Calculated properties

compound & space group & case & functional & remark & result \\
\hline
CoPt7 & Fm-3m & - & r2SCAN & - & normalized volume derivative of the magnetic moment, (V/M)(dM/dV) 1.26; hydrostatic bulk modulus 257 GPa \\
PdAg & P-6m2 & - & PET-OMAD-S (machine-learned potential) & - & K$_0$ 151 GPa \\
orthorhombic P$_2$O$_5$(100) on rhombohedral BaTiO$_3$(11$\bar{2}$0) & - & - & r2SCAN+rVV10 with HSE06 band edges & - & valence band step from the substrate to the film -2.13 eV; conduction band step from the substrate to the film 1.81 eV \\
cubic HoRh(100)/cubic Cs(100) interface & - & - & r2SCAN+rVV10 & - & ideal work of separation 1.18 J m⁻²; smallest cross-interface atomic separation 3.07 Å; work function of the film minus that of the substrate 2.09 eV \\
Rb$_2$TlPaF$_8$ & I$\bar{4}$m2 & - & r2SCAN & - & average Bader charge of Rb 0.92 e; average Bader charge of Tl 0.91 e; average Bader charge of Pa 3.28 e; average Bader charge of F -0.75 e \\
BaBiPdNbO$_6$ & R3 & - & HSE06 & - & calculated band gap E$_g$ 3.01 eV \\
Zr$_6$Ga$_2$C & P2$_1$/c & - & r2SCAN & - & partial DOS of Zr 4d states at E$_F$ per eV and Zr atom 0.99; partial DOS of Ga 4s states at E$_F$ per eV and Ga atom 0.016; partial DOS of Ga 4p states at E$_F$ per eV and Ga atom 0.23; partial DOS of C 2p states at E$_F$ per eV and C atom 0.13 \\
ScHf$_2$Zn & I4/mmm & - & r2SCAN & - & saturation magnetisation μ_0M_s 0.017 T; spin polarization ratio at the Fermi level -16 % \\
AcFe2I8 & Cm & - & r2SCAN+U+rVV10 & - & formation energy relative to the convex hull 129 meV/atom; ρ 4.75 g/cm3; E$_{form}$ (SOC) -0.764 eV per atom \\
BaYMnSe$_4$ & P$\bar{1}$ & - & r2SCAN+rVV10 shifted to the HSE06 gap & - & n$_∞$ 3.47; optical dielectric constant 12.0; birefringence Δn at long wavelengths 2.060; refractive-index anisotropy at 589 nm 1.947; direct absorption onset at α = 1 μm⁻¹ 0.98 eV \\
In$_2$S$_3$ & I4$_1$/amd & S self-interstitial & r2SCAN with HSE06 band edges & - & number of unpaired electrons in the +2 charge state 0.00; number of unpaired electrons in the +1 charge state 1; number of unpaired electrons in the 0 charge state 0.00 \\
Sr$_4$PtTi$_3$O$_{12}$ & P4/m & - & r2SCAN & without LO-TO splitting & highest phonon wavenumber at q = 0 (without LO–TO splitting) 825 1/cm \\
Y$_2$RuRh$_3$Si$_4$ & P$\bar{4}$m2 & - & r2SCAN & - & unscreened intraband plasma energy 4.10 eV; smallest eigenvalue of the unscreened plasma frequency tensor 3.79 eV; energy of the lowest plasmon mode 17.25 eV; solar absorptance α$_s$ (opaque) 44 %; visible transmittance T$_{vis}$ at a film thickness of 10 nm 30 %; hyperbolic bandwidth 0.00 eV \\
Pd$_2$Sn$_3$ & P$\bar{3}$m1 & - & HSE06 & - & lowest optical phonon frequency at Γ (imaginary shown as negative) 44.80 1/cm \\
LaGaSe$_2$ & Pmn2$_1$ & - & r2SCAN & - & lowest optical phonon frequency at Γ (imaginary shown as negative) 46.22 1/cm \\
Hf2SnSe6 & P-3m1 & +1% biaxial strain in the (0001) plane & rVV10 & - & V/N 26.7 Å3/atom \\